DFT results

Mg1 Pd4 Sb2 Sr1 (R-3m, rhombohedral)
functional: r2SCAN
formation energy relative to the convex hull: 75 meV per atom
cohesion energy: 3.82 eV/atom
electronic DOS g(E<sub>F</sub>): 0.39 per eV per atom
bare Sommerfeld coefficient: 7.44 mJ/(mol K²)
ρ<sub>calc</sub>: 7.98 g/cm^3
ΔE<sub>f</sub> with SOC: -0.686 eV/atom

IrPt5Zn6 (P2/m)
functional: r2SCAN
formation energy relative to the convex hull: 15 meV per atom
cohesion energy: 4.25 eV/atom
electronic DOS g(E<sub>F</sub>): 0.25 per eV per atom
bare Sommerfeld coefficient: 7.1 mJ/(mol K²)
ρ<sub>calc</sub>: 15.37 g/cm^3
ΔE<sub>f</sub> with SOC: -0.522 eV/atom